Simulation summary

| Formula | Space group | Functional | Result |
|---|---|---|---|
| Ga₂CrMn | Fm-3m | MACE-MPA-0 (machine-learned potential) | volume of the conventional unit cell (Z = 4) 227.9 Å³ |
| Si₇P₈ | C2/m | DFT-HSE06 | volume of the conventional unit cell (60 atoms) 1587 Å³; volume per atom 26.45 Å³ |
| ordered PbGe₀.₂₅Sn₀.₇₅ | Cmm2 | PET-MAD-S 1.6 (machine-learned potential) | volume of the conventional unit cell (16 atoms) 587.2 Å³ |
| CsCl-type CsH | - | DFT-PBE | volume of the conventional unit cell 56.99 Å³; number of formula units Z 1 |